Crystal & Symmetry & Method & Result \\
\hline
Mn1 S4 Si1 & C2/m, #12 & r2SCAN+rVV10 & manganese electric field gradient (Vzz) -0.58 ×10²¹ V/m²; quadrupole asymmetry parameter for manganese 0.14; Mn quadrupolar coupling constant CQ (absolute value) 4.65 MHz; highest Mn NQR frequency 1.39 MHz; silicon electric field gradient (Vzz) -0.31 ×10²¹ V/m²; quadrupole asymmetry parameter for silicon 0.61 \\
Ag12 Al1 Au6 & R-3, #148 & DFT (r2SCAN) & aluminum electric field gradient (Vzz) 0.47 ×10²¹ V/m²; quadrupole asymmetry parameter for aluminum 0.00; Al quadrupolar coupling constant CQ (absolute value) 1.67 MHz; highest Al NQR frequency 0.502 MHz \\
Cu3 Mg1 Zn3 & P63/m, #176 & DFT (r2SCAN) & magnesium electric field gradient (Vzz) -0.31 ×10²¹ V/m²; quadrupole asymmetry parameter for magnesium 0.00; Mg quadrupolar coupling constant CQ (absolute value) 1.49 MHz; highest Mg NQR frequency 0.448 MHz; copper electric field gradient (Vzz) 1.54 ×10²¹ V/m²; quadrupole asymmetry parameter for copper 0.49 \\
KSr2Nb3O9 & P-3m1 & DFT (r2SCAN) & potassium electric field gradient (Vzz) 0.52 ×10²¹ V/m²; quadrupole asymmetry parameter for potassium 0.00; K quadrupolar coupling constant CQ (absolute value) 0.754 MHz; highest K NQR frequency 0.377 MHz; strontium electric field gradient (Vzz) -0.69 ×10²¹ V/m²; quadrupole asymmetry parameter for strontium 0.00 \\
C7H8ClNO3S & Cc, #9 & r2SCAN+rVV10 & nitrogen electric field gradient (Vzz) 3.33 ×10²¹ V/m²; quadrupole asymmetry parameter for nitrogen 0.19; N quadrupolar coupling constant CQ (absolute value) 1.64 MHz; highest N NQR frequency 1.31 MHz; sulfur electric field gradient (Vzz) 1.11 ×10²¹ V/m²; quadrupole asymmetry parameter for sulfur 0.21 \\
Cs3 F5 Mg1 & I4/mcm, #140 & DFT (r2SCAN) & magnesium electric field gradient (Vzz) -0.48 ×10²¹ V/m²; quadrupole asymmetry parameter for magnesium 0.00; Mg quadrupolar coupling constant CQ (absolute value) 2.29 MHz; highest Mg NQR frequency 0.688 MHz \\
Cs3AgCa2F9 & C2/m & DFT (r2SCAN) & silver electric field gradient (Vzz) 25.4 ×10²¹ V/m²; quadrupole asymmetry parameter for silver 0.02; calcium electric field gradient (Vzz) 0.98 ×10²¹ V/m²; quadrupole asymmetry parameter for calcium 0.14; Ca quadrupolar coupling constant CQ (absolute value) 0.969 MHz; highest Ca NQR frequency 0.207 MHz \\
double perovskite La2NiRuO6 & - & r2SCAN+U & lanthanum electric field gradient (Vzz) -10.8 ×10²¹ V/m²; quadrupole asymmetry parameter for lanthanum 0.57; La quadrupolar coupling constant CQ (absolute value) 53.6 MHz; highest La NQR frequency 11.1 MHz; nickel electric field gradient (Vzz) 0.56 ×10²¹ V/m²; quadrupole asymmetry parameter for nickel 0.98 \\